First-principles data

compound	space group	method	5p orbital population per Ba atom (occupied states)	band center ε_5p − E_F of occupied Ba states [eV]	4d orbital population per Pd atom (occupied states)	band center ε_4d − E_F of occupied Pd states [eV]	5s orbital population per Sn atom (occupied states)	band center ε_5s − E_F of occupied Sn states [eV]
Ba8PdSn2	C2/m	r2SCAN meta-GGA	6.0	-14.62	9.7	-2.57	1.8	-6.80